{"formula": "trigonal As3 B2 Ga1", "sg": "P3m1", "xc": "DFT (PBEsol)", "volume [Å³/atom]": 16}
{"formula": "KSr3GeCl3", "sg": "Pm-3m", "xc": "HSEsol", "volume [Å³/atom]": 30}